DFT results

## Ra2SiO4 (C2/c, #15)
r2SCAN results
shear modulus: 30 GPa
Young's modulus: 79 GPa

## Cu3MnRh4O9 (P-6m2, #187)
r2SCAN+U results
remark: the magnetic order is undecided
magnetic moment: 0.00 μB per atom

## Y6GaSe2S3 (C2/m)
r2SCAN results
states at the Fermi level per eV per atom of its element (Y 4d): 0.54
states at the Fermi level per eV per atom of its element (Ga 4s): 0.003
states at the Fermi level per eV per atom of its element (Ga 4p): 0.24
states at the Fermi level per eV per atom of its element (Se 4p): 0.069
states at the Fermi level per eV per atom of its element (S 3p): 0.059

## TaAl2 (P6/mmm), on the lattice of ZrAl2
r2SCAN results
mean distance to the nearest neighbour: 2.696 Å
mean distance from the Ta site to its 14 nearest neighbours: 3.033 Å

## Mo0.062Al0.938N (P6_3mc, #186), random solid solution
r2SCAN results
formation energy: -1.49 eV per atom

## CsMo3S3 (P6_3/m, #176)
HSE06+SOC results
undoped conductivity over relaxation time (300 K): 64 ×10¹⁸ per Ω m s
undoped conductivity over relaxation time (600 K): 76 ×10¹⁸ per Ω m s
undoped conductivity over relaxation time (900 K): 79 ×10¹⁸ per Ω m s

## Cu6SnO8 (Fm-3m, #225)
MACE-MPA-0 (machine-learned potential) results
formation energy: -0.93 eV per atom

## Sr2Ag3Ga5 (P-4m2, #115)
r2SCAN results
interband ε2 (3 eV): 12
interband ε2 (5 eV): 5.3

## MgHg4S4Se (R3m), -1.6% biaxial strain in the (0001) plane
PBEsol results
energy relative to the unstrained cell: 3.815 meV/atom
mean in-plane stress, positive in tension: -1.491 GPa

## CsYMnCl6 (P312, #149)
HSE06 results
sizes of the largest moments within atomic spheres (Mn): 4.51 μB

## FeTiO3 (Cmcm, #63)
r2SCAN+U results
energy above hull: 76 meV/atom
density: 3.40 g/cm³
measured: FeTiO3 (rhombohedral, R-3): density = 4.72 g/cm³ (298 K)

## PbAs2O6 (P-31m, #162), nitrogen on the oxygen site
r2SCAN with HSE06 band edges results
zero phonon line (electron capture at charge 0): 2.72 eV
relaxation energy (electron capture at charge 0): 1.21 eV
mean phonon energy (electron capture at charge 0): 57 meV
lower bound on the Huang Rhys factor (electron capture at charge 0): 21.2
classical barrier to nonradiative capture (electron capture at charge 0): 0.47 eV
emission peak if radiative (electron capture at charge 0): 1.50 eV

## LaPd2Ga4 (Pnma)
r2SCAN results
volume: 18.6 Å³ per atom

## CsRb2ZnH5 (I4/mcm, #140)
r2SCAN results
nearest neighbours (Zn–H): 1.66 Å
nearest neighbours (Rb–H): 2.92 Å
nearest neighbours (Cs–H): 2.97 Å

## LaPdSbO6 (P312, #149), iron on the antimony site
r2SCAN with HSE06 band edges results
transition level above valence band (+1/0): 0.92 eV
transition level below conduction band (+1/0): 2.63 eV
transition level above valence band (0/-1): 2.33 eV
transition level below conduction band (0/-1): 1.22 eV
transition level above valence band (-1/-2): 2.61 eV

## Sr2RhZn4Ga3 (P-4m2, #115)
r2SCAN results
volume: 19.7 Å³ per atom

## K2CrH2F8 (P2_1/c, #14)
r2SCAN+U results
elastic constant (C44): 11.6 GPa
elastic constant (C55): 13.5 GPa
elastic constant (C66): 17.7 GPa
elastic constant (C15): 2.9 GPa
elastic constant (C25): 3.5 GPa
elastic constant (C35): -3.1 GPa

## amorphous gallium-oxygen (40 at.% Ga and 60 at.% O), interstitial magnesium atom, site average, EF = 0 at the VBM, chemical potential of Mg set to hcp bulk
r2SCAN results
remark: the same calculation in HSE06 failed its lab check; a learned potential made the glass
formation energy (charge +2): -6.42 eV
formation energy (charge 0): -0.82 eV

## HfTiN2S (I4mm, #107), +1% biaxial (001) strain at constant perpendicular cell length
LDA results
lowest optical phonon at the zone centre (negative if imaginary): 73.19 cm⁻¹

## SrCaSb (I4/mmm), at 8 GPa
BEEF-vdW results
lowest optical phonon at the zone centre (negative if imaginary): 66.61 cm⁻¹

## AlBF4 (I-42m, #121)
HSE06 results
remark: doubtful: two programs disagree under PBEsol
lattice constant c: 6.965 Å
mean distance from the Al site to its 8 nearest neighbours: 2.823 Å

## CuP2 (P2_1/c, #14)
the study of doping limits (r2SCAN+rVV10, against HSE06's band edges) results
n-type doping limit below the conduction-band bottom: 0.11 eV
p-type doping limit above the valence-band top: -0.88 eV
lower doping limit: -0.88 eV

## Cu3Ag (P-1, #2)
r2SCAN results
absorption of a small sphere in water (400 to 700 nm): 31 μm²/μm³
absorption of a small sphere in water (700 to 1350 nm): 0.75 μm²/μm³

## NbMnRu2 (P4/mmm, #123)
r2SCAN results
states at the Fermi level: 0.36 per eV per atom

## Sr2Pt3Zn4 (Cmce)
r2SCAN results
reflectance (450 nm): 52 %
reflectance (550 nm): 51 %
reflectance (633 nm): 57 %
reflectance (650 nm): 57 %

## Mo3As (P4/nmm)
r2SCAN results
density: 9.55 g/cm³
energy above competing phases: 141 meV/atom
cohesive energy: 4.98 eV/atom
states at Fermi level: 0.59 per eV per atom

## LaSc3Ga4 (Pmma)
r2SCAN results
states at the Fermi level per eV per atom of its element (La 5d): 0.85
states at the Fermi level per eV per atom of its element (La 4f): 0.098
states at the Fermi level per eV per atom of its element (Sc 3d): 0.81
states at the Fermi level per eV per atom of its element (Ga 4s): 0.040
states at the Fermi level per eV per atom of its element (Ga 4p): 0.22

## LaAs2 (P2_1/c, #14), silicon on the arsenic site, crystallographic site 4e, x/a = 0.28, y/b = 0.62, z/c = 0.45
r2SCAN+rVV10 with HSE06 band edges results
transition level above valence band (0/-1): 0.18 eV
transition level below conduction band (0/-1): 0.22 eV

## Ba2CuMgMn2F14 (P-1)
r2SCAN+U results
effective density of valence states at 300 K: 5.5e+20 per cm³
distance to the next valence band of its spin: 0.12 eV
distance to the valence top of the other spin: 0.93 eV

## Li2PbCl4 (I-42d, #122)
r2SCAN results
field gradient Vzz (Li): -0.077 ×10²¹ V/m²
field gradient's asymmetry (Li): 0.85
quadrupole coupling size (Li): 0.075 MHz
highest NQR line (Li): 0.042 MHz
field gradient Vzz (Pb): 18.4 ×10²¹ V/m²
field gradient's asymmetry (Pb): 0.00

## ZnFeRhO4 (Imma, #74), absolute temperature 300 K
r2SCAN+U results
lattice thermal conductivity: 25 W/(m K)
isotopically pure lattice thermal conductivity: 25 W/(m K)
lattice thermal conductivity in 100 nm grains: 11 W/(m K)
lattice thermal diffusivity: 8.5 mm²/s
isochoric heat capacity: 2.90 MJ/(m³ K)
heat capacity weighted anharmonic linewidth percent of frequency: 1.0

## gillespite-type BaCrSi4O10
r2SCAN+U results
Neel temperature: 0.74 K
mean field temperature: 0.98 K
Curie Weiss temperature: -1.2 K
magnon bandwidth: 0.14 meV
fastest magnon speed: 0.079 km/s